PET-MAD-S 1.6 (machine-learned potential) run on GaN₇Sc₆ [Immm] finished: volume of the unit cell (Z = 2) = 308.8 Å³
SevenNet-0+D3(BJ) (machine-learned potential) run on zirconium diselenide [Cmc2₁] finished: unit cell volume = 292.0 Å³, number of atoms in the cell = 12, volume per atom = 24.33 Å³
hybrid DFT (HSE06) run on Ge₂MnNa₂Se₆ [I4/mcm] finished: unit cell volume = 1245 Å³, number of formula units Z = 4
SevenNet-0+D3(BJ) (machine-learned potential) run on Mo3Zn2N [P4132] finished: conventional cell volume (Z = 4) = 306.8 Å³